RbNaMnCl6 (P312) by r2SCAN+U+rVV10 -> effective density of states at the valence band edge at 300 K 2.9e+21 per cm³, splitting between the top valence band and the next same-spin band 0.00 eV, absolute VBM↑–VBM↓ separation 0.00 eV